Calculated properties

Task: estimate the PET-MAD-S 1.6 (machine-learned potential) result for rhombohedral Ta2ZnGa3 [R-3m].
Answer: volume of the unit cell (hexagonal axes) 269.9 Å³ and number of formula units Z 3

Task: estimate the r²SCAN result for hexagonal Na3Li3BeS4 [P63mc].
Answer: volume of the unit cell (Z = 2) 378.6 Å³ and volume per atom 17.21 Å³

Q: What does r²SCAN give for alpha-Bi2Ti4O11?
A: The volume of the unit cell is 836.4 Å³, the number of formula units Z is 4 and the volume per atom is 12.30 Å³.

Task: estimate the HSE06 result for monoclinic Ba2PbGe [C2].
Answer: volume of the unit cell (8 atoms) 300.5 Å³ and volume per atom 37.56 Å³

Task: estimate the r²SCAN result for Mg2Ni3Cu [R-3m].
Answer: volume of the unit cell (hexagonal axes, Z = 3) 235.6 Å³ and volume per atom 13.09 Å³

Q: What does r²SCAN give for rhombohedral ZnHg6Te7 [R3m]?
A: The volume of the unit cell (hexagonal axes) is 1449 Å³ and the number of atoms in the cell is 42.

Task: estimate the PBEsol result for monoclinic Sc2PdSi2 [C2/m].
Answer: volume of the unit cell (20 atoms) 337.7 Å³ and volume per atom 16.88 Å³

Task: estimate the HSE06 result for monoclinic CdZn3Se2Te2 [Cm].
Answer: volume of the unit cell 440.0 Å³ and number of formula units Z 2

Task: estimate the rev-vdW-DF2 result for orthorhombic Pb2TiNbO6 [Pmm2].
Answer: volume of the unit cell (10 atoms) 128.9 Å³

Q: What does r²SCAN give for Zr4BSe3 [R3m]?
A: The volume of the unit cell (hexagonal axes, Z = 3) is 452.4 Å³.

Task: estimate the r²SCAN result for orthorhombic RbKMgSnTe4 [I222].
Answer: volume of the unit cell (16 atoms) 577.0 Å³

Task: estimate the r²SCAN result for triclinic LiSi3BO8 [P-1].
Answer: volume of the unit cell (Z = 2) 272.0 Å³

Task: estimate the r2SCAN+rVV10 result for monoclinic NaBiS2 [C2/m].
Answer: volume of the unit cell (56 atoms) 1300 Å³

Task: estimate the PBEsol result for orthorhombic CsRbPdH4 [Pmmm].
Answer: volume of the unit cell 152.3 Å³ and number of atoms in the cell 7

Q: What does PET-OMAD-S (machine-learned potential) give for hexagonal Zr4AuHgC2 [P-6m2]?
A: The volume of the unit cell (8 atoms) is 136.0 Å³ and the volume per atom is 17.00 Å³.

Task: estimate the r2SCAN+rVV10 result for orthorhombic ReVB2 [Amm2].
Answer: volume of the unit cell 74.83 Å³ and number of atoms in the cell 8

Task: estimate the PBEsol result for tetragonal ZrNbGa6 [P4/mmm].
Answer: volume of the unit cell 129.0 Å³, number of formula units Z 1 and volume per atom 16.12 Å³

Q: What does r²SCAN give for monoclinic Zr5O3 [C2]?
A: The volume of the unit cell is 754.1 Å³ and the number of atoms in the cell is 48.

Q: What does r²SCAN give for Ac2Sn2O7 [Imma]?
A: The volume of the unit cell (Z = 4) is 648.6 Å³.

Q: What does PBE give for tetragonal LaYAl2O6 [P4/mmm]?
A: The volume of the unit cell is 107.0 Å³, the number of atoms in the cell is 10 and the volume per atom is 10.70 Å³.

Task: estimate the r2SCAN+D4 result for rhombohedral In5Al3As4Sb4 [R3m].
Answer: volume of the unit cell (hexagonal axes) 1405 Å³ and number of formula units Z 3

Task: estimate the OFR2 result for orthorhombic Mo4IrPt3 [Amm2].
Answer: volume of the unit cell 237.8 Å³, number of atoms in the cell 16 and volume per atom 14.86 Å³

Task: estimate the r2SCAN+rVV10 result for ZnCN2 [I-42d].
Answer: volume of the unit cell (Z = 8) 409.6 Å³ and volume per atom 12.80 Å³

Task: estimate the PET-MAD-S 1.6+D3(BJ) (machine-learned potential) result for orthorhombic GaAlP2 [Pmc21].
Answer: volume of the unit cell 161.2 Å³ and number of formula units Z 2